Simulation summary

With PET-OMat-S (machine-learned potential), we obtain for the Sc-Ni-Ga compound ScNi3Ga2 [P63/mmc, no. 194] a cell volume (Z = 2) of 164.9 Å³.
Calculations on L12 FePd3 with LDA yield a cell volume (Z = 1) of 54.45 Å³ and a volume per atom of 13.61 Å³.
With r2SCAN, we obtain for the V-Co-Ni compound VCo2Ni [P4/mmm, no. 123] a cell volume (4 atoms) of 43.52 Å³ and a volume per atom of 10.88 Å³.
Calculations on Li3AlGa2S3Se3 [Cm, no. 8] with r2SCAN+D3(BJ) yield a cell volume (Z = 2) of 414.4 Å³.